First-principles data

r²SCAN gives Cs₁₃Fe₂O₅ [#3] a conventional cell volume (Z = 2) of 2452 Å³ and a volume per atom of 61.29 Å³. r²SCAN gives SrAgCu₂Sb₂ [#164] a cell volume V of 132.9 Å³ and a number of atoms in the cell of 6. PET-OMat-S+D3(BJ) (machine-learned potential) predicts that AlGa₃S₆ [#1] has a cell volume of 212.5 Å³ and a number of formula units Z of 1. PBEsol predicts that ordered Hf₀.₂₅Zr₀.₂₅Ti₀.₅Se₂ [#25] has a unit-cell volume of 281.1 Å³, a number of atoms in the cell of 12 and a volume per atom of 23.43 Å³. PBEsol gives CaSc2Ni [P4/mmm] a unit-cell volume (4 atoms) of 90.52 Å³ and a volume per atom of 22.63 Å³. r2SCANh gives Be₂Ge₂AsP₃ [#5] a unit cell volume of 286.9 Å³ and a number of formula units Z of 2. r²SCAN gives CaO₂ [#136] a cell volume of 77.52 Å³ and a number of atoms in the cell of 6. r²SCAN predicts that CrNbN₂ [#194] has a cell volume V of 78.56 Å³ and a number of atoms in the cell of 8.